Simulation summary

When TiNb [P-3c1] is calculated with r²SCAN, the ρ is 6.58 g cm⁻³, the cohesive energy (E_coh) is 5.43 eV/atom and the N(EF) is 1.465 per eV per atom.
When Cu4TiS4 [I-42m] is calculated with r2SCAN+rVV10, the ρ is 4.68 g cm⁻³, the E_compound − E_competing phases is -39 meV per atom and the cohesive energy (E_coh) is 4.47 eV/atom.
We ran r²SCAN on Rb2K3NaO2Te [Pmm2] and found that its ρ is 2.629 g cm⁻³, its average nearest-neighbour interatomic distance is 2.661 angstrom, its unit-cell parameter a is 5.288 angstrom, its b-axis lattice constant is 5.435 angstrom, its c is 10.35 angstrom and its Na-site bond length averaged over the 2 nearest neighbours is 2.169 angstrom.
When La3Fe5O12 [Ia-3d] is calculated with r²SCAN, the ρ is 5.72 g cm⁻³, the E_compound − E_competing phases is 5 meV per atom and the cohesive energy (E_coh) is 5.97 eV/atom.
When W12FeAl [Cmmm] is calculated with r²SCAN, the ρ is 17.46 g cm⁻³, the E_compound − E_competing phases is 54 meV per atom, the cohesive energy (E_coh) is 7.40 eV/atom and the N(EF) is 0.40 per eV per atom.
We ran r2SCAN+rVV10 on half-Heusler ZrPtSn and found that its ρ is 10.47 g cm⁻³, its E_compound − E_competing phases is -252 meV per atom and its cohesive energy (E_coh) is 6.34 eV/atom.
We ran r²SCAN on Na2Be5O6 [P-4m2] and found that its ρ is 2.81 g cm⁻³, its E_compound − E_competing phases is 181 meV per atom and its cohesive energy (E_coh) is 5.39 eV/atom.
We ran r2SCAN+rVV10 on amorphous Pb0.4Te0.6Ox (remark: a learned potential made the glass) and found that its mass density is 6.66 g cm⁻³.
We ran r²SCAN on Ba2CaUO6 [P21/c] and found that its ρ is 6.58 g cm⁻³, its E_compound − E_competing phases is -51 meV per atom and its cohesive energy (E_coh) is 6.26 eV/atom.
We ran r²SCAN on Sr3InIrO6 [R-3c] and found that its ρ is 7.15 g cm⁻³, its E_compound − E_competing phases is -3 meV per atom and its cohesive energy (E_coh) is 5.21 eV/atom.
We ran r2SCAN+rVV10 on PdC [Cmmm] and found that its ρ is 6.39 g cm⁻³, its E_compound − E_competing phases is 1031 meV per atom, its cohesive energy (E_coh) is 5.05 eV/atom and its N(EF) is 0.42 per eV per atom.
We ran r²SCAN on BiGaSO6 [P312] and found that its ρ is 6.659 g cm⁻³, its average nearest-neighbour interatomic distance is 1.790 angstrom, its unit-cell parameter a is 4.878 angstrom, its c is 4.922 angstrom and its S-site bond length averaged over the 6 nearest neighbours is 1.684 angstrom.